Crystal & Space group & Functional & Result \\
\hline
KLiZnS2 & I-4m2 & hybrid DFT (HSE06) & unit cell volume (Z = 2) 208.8 Å³; volume per atom 20.88 Å³ \\
Er$_3$Al$_5$O$_{12}$ garnet & - & vdW-DF2 & conventional cell volume 1816 Å³; number of atoms in the cell 160 \\
CdMg$_2$S$_2$Se & R3m, #160 & hybrid DFT (HSE06) & unit cell volume (hexagonal axes, Z = 3) 445.5 Å³; volume per atom 24.75 Å³ \\
YCr$_2$B$_6$ & Immm, #71 & DFT-PBEsol & unit cell volume 161.3 Å³; number of formula units Z 2; volume per atom 8.961 Å³ \\